Simulation summary

Crystal  Space group  experiment  Method  Result
PdCsH₃  P6₃/mmc, No. 194  -  r2SCAN  hull distance 34 meV atom⁻¹; cohesive energy (E_coh) 2.60 eV atom⁻¹; D(EF) 0.07 per eV per atom; bare Sommerfeld coefficient 0.85 mJ/(mol K²); ρ 4.43 g cm⁻³
CaAg3Zn8  P3m1  -  r2SCAN  hull distance 72 meV atom⁻¹; cohesive energy (E_coh) 1.98 eV atom⁻¹; D(EF) 0.24 per eV per atom; bare Sommerfeld coefficient 6.8 mJ/(mol K²); ρ 7.63 g cm⁻³
Mn2Zn6Ge  C2/m  -  r2SCAN  hull distance 55 meV atom⁻¹; cohesive energy (E_coh) 2.16 eV atom⁻¹; D(EF) 0.30 per eV per atom; bare Sommerfeld coefficient 6.39 mJ/(mol K²); ρ 7.42 g cm⁻³
Pt₂MgSc₂  P4/mbm, No. 127  -  r2SCAN  hull distance 19 meV atom⁻¹; cohesive energy (E_coh) 5.31 eV atom⁻¹; D(EF) 0.78 per eV per atom; bare Sommerfeld coefficient 9.20 mJ/(mol K²); ρ 8.80 g cm⁻³; formation energy per atom including spin-orbit coupling -1.061 eV atom⁻¹
Rb₉O₂  P2₁/m, No. 11  density = 2.009 g/cm³ (single crystal)  r²SCAN+rVV10  hull distance 0.0 meV atom⁻¹; cohesive energy (E_coh) 1.83 eV atom⁻¹; D(EF) 0.35 per eV per atom; bare Sommerfeld coefficient 9.0 mJ/(mol K²); ρ 2.03 g cm⁻³
Ti₂BN  Cmcm, No. 63  -  r2SCAN  hull distance 19 meV atom⁻¹; cohesive energy (E_coh) 6.53 eV atom⁻¹; D(EF) 0.34 per eV per atom; bare Sommerfeld coefficient 3.24 mJ/(mol K²); ρ 4.96 g cm⁻³
Sn₃Pd₄SrBa₂  P4̄m2, No. 115  -  r2SCAN  hull distance 62 meV atom⁻¹; cohesive energy (E_coh) 3.94 eV atom⁻¹; D(EF) 0.58 per eV per atom; bare Sommerfeld coefficient 13.7 mJ/(mol K²); ρ 7.32 g cm⁻³; formation energy per atom including spin-orbit coupling -0.730 eV atom⁻¹
Al₁₂FeV  Amm2, No. 38  -  r2SCAN  hull distance 67 meV atom⁻¹; cohesive energy (E_coh) 3.84 eV atom⁻¹; D(EF) 0.31 per eV per atom; bare Sommerfeld coefficient 10.2 mJ/(mol K²); ρ 3.31 g cm⁻³
Fe₅NbTi₄  P4/mmm, No. 123  -  r2SCAN  hull distance 50 meV atom⁻¹; cohesive energy (E_coh) 5.00 eV atom⁻¹; D(EF) 0.40 per eV per atom; bare Sommerfeld coefficient 9.3 mJ/(mol K²); ρ 7.14 g cm⁻³
Sr₂Li₂Ge₃  Cmcm, No. 63  -  r2SCAN  hull distance 17 meV atom⁻¹; cohesive energy (E_coh) 3.20 eV atom⁻¹; D(EF) 0.39 per eV per atom; bare Sommerfeld coefficient 6.44 mJ/(mol K²); ρ 4.13 g cm⁻³
Au₂Cs₃  Pnma, No. 62  -  r2SCAN  hull distance 28 meV atom⁻¹; cohesive energy (E_coh) 2.05 eV atom⁻¹; D(EF) 0.83 per eV per atom; bare Sommerfeld coefficient 9.80 mJ/(mol K²); ρ 5.42 g cm⁻³; formation energy per atom including spin-orbit coupling -0.235 eV atom⁻¹
ZnRuHf₆  I4/mmm, No. 139  -  r2SCAN  hull distance 72 meV atom⁻¹; cohesive energy (E_coh) 5.96 eV atom⁻¹; D(EF) 0.68 per eV per atom; bare Sommerfeld coefficient 12.88 mJ/(mol K²); ρ 13.02 g cm⁻³; formation energy per atom including spin-orbit coupling -0.225 eV atom⁻¹
AlBa₂Sb₂  Ibam, No. 72  -  r²SCAN+rVV10  hull distance 111 meV atom⁻¹; cohesive energy (E_coh) 3.71 eV atom⁻¹; D(EF) 0.56 per eV per atom; bare Sommerfeld coefficient 6.60 mJ/(mol K²); ρ 5.01 g cm⁻³; formation energy per atom including spin-orbit coupling -0.949 eV atom⁻¹
Cu₂MgSc₃  P4/mmm, No. 123  -  r2SCAN  hull distance 3 meV atom⁻¹; cohesive energy (E_coh) 3.79 eV atom⁻¹; D(EF) 0.61 per eV per atom; bare Sommerfeld coefficient 8.70 mJ/(mol K²); ρ 4.13 g cm⁻³
Pa₂TlCl₈  P1̄, No. 2  -  r²SCAN+rVV10  hull distance 0.0 meV atom⁻¹; cohesive energy (E_coh) 4.51 eV atom⁻¹; D(EF) 0.35 per eV per atom; bare Sommerfeld coefficient 9.1 mJ/(mol K²); ρ 5.50 g cm⁻³; formation energy per atom including spin-orbit coupling -2.065 eV atom⁻¹
YRu3Si2  P6/mmm  -  r2SCAN  hull distance 113 meV atom⁻¹; cohesive energy (E_coh) 6.09 eV atom⁻¹; D(EF) 0.59 per eV per atom; bare Sommerfeld coefficient 8.34 mJ/(mol K²); ρ 7.77 g cm⁻³